Simulation summary

r²SCAN+rVV10 run on Bi1 Br4 Rb1 (space group No. 15) finished: n-type DOS effective mass = 7.4 m₀, CB effective density of states at 300 K = 5e+20 cm⁻³, energy separation to the next conduction band = 0.00 eV, hole mass = 2.6 m₀, valence band DOS mass = 4.4 m₀, effective density of states in the valence band at 300 K = 2.3e+20 cm⁻³
r²SCAN+rVV10 run on Bi1 Fr2 I6 Tl1 (space group No. 225) finished: n-type DOS effective mass = 0.82 m₀, CB effective density of states at 300 K = 1.9e+19 cm⁻³, energy separation to the next conduction band = 0.00 eV, hole mass = 0.13 m₀, valence band DOS mass = 0.12 m₀, effective density of states in the valence band at 300 K = 1.1e+18 cm⁻³
r²SCAN+rVV10 run on C16H13NO4S (space group No. 2) finished: n-type DOS effective mass = 4.5 m₀, CB effective density of states at 300 K = 2.4e+20 cm⁻³, energy separation to the next conduction band = 0.33 eV, hole mass = 9.0 m₀, valence band DOS mass = 6.3 m₀, effective density of states in the valence band at 300 K = 4e+20 cm⁻³
r²SCAN+rVV10 run on C4H12N4O7Zn (space group No. 2) finished: n-type DOS effective mass = 13 m₀, CB effective density of states at 300 K = 1.2e+21 cm⁻³, energy separation to the next conduction band = 0.03 eV, hole mass = 7.5 m₀, valence band DOS mass = 6.8 m₀, effective density of states in the valence band at 300 K = 4.5e+20 cm⁻³
r2SCAN meta-GGA run on Ag1 F3 Zn1 (space group No. 127) finished: n-type DOS effective mass = 0.44 m₀, CB effective density of states at 300 K = 7.3e+18 cm⁻³, energy separation to the next conduction band = 4.13 eV, hole mass = 5.1 m₀, valence band DOS mass = 16 m₀, effective density of states in the valence band at 300 K = 1.7e+21 cm⁻³
r²SCAN+U run on K1 O9 U3 (space group No. 65) finished: n-type DOS effective mass = 18 m₀, CB effective density of states at 300 K = 1.9e+21 cm⁻³, CB1–CB2 separation within the CBM spin channel = 0.00 eV, valence band DOS mass = 28 m₀, effective density of states in the valence band at 300 K = 3.8e+21 cm⁻³, energy separation to the next valence band of the same spin = 0.77 eV
r2SCAN meta-GGA run on Cu1 H4 K1 Sr1 (space group No. 11) finished: n-type DOS effective mass = 1.7 m₀, CB effective density of states at 300 K = 5.5e+19 cm⁻³, energy separation to the next conduction band = 0.15 eV, hole mass = 6.2 m₀, valence band DOS mass = 11 m₀, effective density of states in the valence band at 300 K = 8.9e+20 cm⁻³
r2SCAN meta-GGA run on Ca1 Ga1 In1 O4 (space group No. 63) finished: n-type DOS effective mass = 0.31 m₀, CB effective density of states at 300 K = 4.3e+18 cm⁻³, energy separation to the next conduction band = 2.75 eV, hole mass = 2.5 m₀, valence band DOS mass = 5.6 m₀, effective density of states in the valence band at 300 K = 3.3e+20 cm⁻³
r2SCAN meta-GGA run on Cl3 Na1 (space group No. 62) finished: n-type DOS effective mass = 6.8 m₀, CB effective density of states at 300 K = 4.5e+20 cm⁻³, energy separation to the next conduction band = 0.00 eV, hole mass = 6.1 m₀, valence band DOS mass = 9.6 m₀, effective density of states in the valence band at 300 K = 7.4e+20 cm⁻³
r²SCAN+rVV10 run on Br8 Hg2 K1 Se1 (space group No. 2) finished: n-type DOS effective mass = 3.0 m₀, CB effective density of states at 300 K = 1.3e+20 cm⁻³, CB1–CB2 separation within the CBM spin channel = 1.60 eV, hole mass = 2.1 m₀, valence band DOS mass = 3.0 m₀, effective density of states in the valence band at 300 K = 1.3e+20 cm⁻³
r2SCAN meta-GGA run on O8 Os2 Rb3 Tl1 (space group No. 164) finished: n-type DOS effective mass = 8.9 m₀, CB effective density of states at 300 K = 6.7e+20 cm⁻³, CB1–CB2 separation within the CBM spin channel = 0.01 eV, hole mass = 28 m₀, valence band DOS mass = 18 m₀, effective density of states in the valence band at 300 K = 1.9e+21 cm⁻³
r2SCAN meta-GGA run on Ge3 O8 Sr2 (space group No. 14) finished: n-type DOS effective mass = 0.46 m₀, CB effective density of states at 300 K = 7.8e+18 cm⁻³, energy separation to the next conduction band = 0.69 eV, hole mass = 26 m₀, valence band DOS mass = 16 m₀, effective density of states in the valence band at 300 K = 1.6e+21 cm⁻³
r²SCAN+rVV10 run on FrCuCl2 (space group Cmcm) finished: n-type DOS effective mass = 0.33 m₀, CB effective density of states at 300 K = 4.7e+18 cm⁻³, energy separation to the next conduction band = 0.71 eV, hole mass = 4.7 m₀, valence band DOS mass = 7.8 m₀, effective density of states in the valence band at 300 K = 5.5e+20 cm⁻³
r2SCAN meta-GGA run on AmCm3V4O16 (space group No. 21) finished: n-type DOS effective mass = 14 m₀, CB effective density of states at 300 K = 1.4e+21 cm⁻³, CB1–CB2 separation within the CBM spin channel = 0.65 eV, separation between E_c↑ and E_c↓ = 0.71 eV, hole mass = 31 m₀, valence band DOS mass = 8.9 m₀
r2SCAN meta-GGA run on Cl4 Gd1 La3 O4 (space group No. 25) finished: n-type DOS effective mass = 2.6 m₀, CB effective density of states at 300 K = 1e+20 cm⁻³, CB1–CB2 separation within the CBM spin channel = 0.03 eV, hole mass = 2.5 m₀, valence band DOS mass = 4.4 m₀, effective density of states in the valence band at 300 K = 2.3e+20 cm⁻³
r²SCAN+rVV10 run on C12H10Br2N2Zn (space group No. 2) finished: n-type DOS effective mass = 3.0 m₀, CB effective density of states at 300 K = 1.3e+20 cm⁻³, energy separation to the next conduction band = 0.00 eV, hole mass = 8.1 m₀, valence band DOS mass = 6.9 m₀, effective density of states in the valence band at 300 K = 4.5e+20 cm⁻³
r²SCAN+rVV10 run on C14H20N6NiS4 (space group No. 2) finished: n-type DOS effective mass = 11 m₀, CB effective density of states at 300 K = 8.9e+20 cm⁻³, energy separation to the next conduction band = 0.07 eV, hole mass = 16 m₀, valence band DOS mass = 9.7 m₀, effective density of states in the valence band at 300 K = 7.6e+20 cm⁻³
r²SCAN+rVV10 run on As1 Ca1 Cl1 Sr1 (space group No. 160) finished: n-type DOS effective mass = 1.1 m₀, CB effective density of states at 300 K = 3e+19 cm⁻³, energy separation to the next conduction band = 1.63 eV, hole mass = 2.1 m₀, valence band DOS mass = 3.1 m₀, effective density of states in the valence band at 300 K = 1.4e+20 cm⁻³
r²SCAN+rVV10 run on Cu3PdCl8 (space group C2/m) finished: n-type DOS effective mass = 17 m₀, CB effective density of states at 300 K = 1.8e+21 cm⁻³, CB1–CB2 separation within the CBM spin channel = 0.21 eV, hole mass = 4.3 m₀, valence band DOS mass = 4.1 m₀, effective density of states in the valence band at 300 K = 2.1e+20 cm⁻³
r2SCAN meta-GGA run on Ca1 Ga2 O4 (space group No. 33) finished: n-type DOS effective mass = 0.37 m₀, CB effective density of states at 300 K = 5.7e+18 cm⁻³, energy separation to the next conduction band = 1.69 eV, hole mass = 14 m₀, valence band DOS mass = 15 m₀, effective density of states in the valence band at 300 K = 1.4e+21 cm⁻³
r2SCAN meta-GGA run on B3 H12 La1 (space group No. 226) finished: n-type DOS effective mass = 40 m₀, CB effective density of states at 300 K = 6.3e+21 cm⁻³, energy separation to the next conduction band = 0.00 eV, hole mass = 1.3 m₀, valence band DOS mass = 3.6 m₀, effective density of states in the valence band at 300 K = 1.7e+20 cm⁻³
r²SCAN+rVV10 run on Cr1 K2 P2 S7 (space group No. 12) finished: n-type DOS effective mass = 6.5 m₀, CB effective density of states at 300 K = 4.1e+20 cm⁻³, CB1–CB2 separation within the CBM spin channel = 0.08 eV, hole mass = 2.4 m₀, valence band DOS mass = 4.9 m₀, effective density of states in the valence band at 300 K = 2.7e+20 cm⁻³
r²SCAN+rVV10 run on Br1 Cl6 Os1 Rb2 (space group No. 2) finished: n-type DOS effective mass = 11 m₀, CB effective density of states at 300 K = 9.4e+20 cm⁻³, CB1–CB2 separation within the CBM spin channel = 0.02 eV, hole mass = 5.4 m₀, valence band DOS mass = 11 m₀, effective density of states in the valence band at 300 K = 8.8e+20 cm⁻³
r2SCAN meta-GGA run on Cs2 O12 Pu3 Sc1 (space group No. 166) finished: n-type DOS effective mass = 3.9 m₀, CB effective density of states at 300 K = 1.9e+20 cm⁻³, CB1–CB2 separation within the CBM spin channel = 0.00 eV, separation between E_c↑ and E_c↓ = 0.28 eV, hole mass = 13 m₀, valence band DOS mass = 8.6 m₀